First-principles data

- TlAg₂SrCl₈ (space group P2/m): HSE06 theoretical band gap E_g 0.66 eV
- Rb₃Hg₂Cl₇ (space group I4/mmm): r²SCAN+rVV10 shifted to the HSE06 gap n_∞ 1.84, optical permittivity ε_opt 3.37, refractive index at a wavelength of 589 nm 1.91, static electronic birefringence 0.004, birefringence at a wavelength of 589 nm 0.011, direct absorption edge (α = 1 μm⁻¹) 3.01 eV
- Zn₃Al₅ (space group Cmmm): HSE06 theoretical band gap E_g 0.00 eV
- Ti5Ga2C3 (space group R-3m): r²SCAN enthalpy of formation -0.90 eV per atom